Al2AsSb (P-4m2), on the lattice of Ga2AsSb | SCAN | computed bandgap energy: 0.97 eV